Calculated properties

With r2SCAN+rVV10 with HSE06 band edges, we obtain for $\mathrm{Te_{i}}$ in Ga$_{2}$TeS$_{2}$ (I4$_{1}$md, tetragonal) (remark: further charges may be stable) a number of unpaired electrons in the +2 charge state of 0.00, a number of unpaired electrons in the 0 charge state of 0.00, a number of unpaired electrons in the -1 charge state of 1 and a number of unpaired electrons in the -2 charge state of 0.00.
Calculations on beta-zinc metaphosphate with r²SCAN yield a nearest-neighbour bond length d(P–O) of 1.48 Å and a nearest-neighbour bond length d(Zn–O) of 1.91 Å.
Calculations on NbAs2 (C2/m) (+1.2% biaxial strain in the (001) plane) with HSE06 yield an E(ε) − E(0) of 5.375 meV per atom and a half-trace of the in-plane stress tensor (compression negative) of 3.737 GPa.
Calculations on Ba$_{4}$GdIr$_{3}$O$_{12}$ (C2/m, monoclinic) with HSE06 yield a calculated energy band gap of 0.86 eV.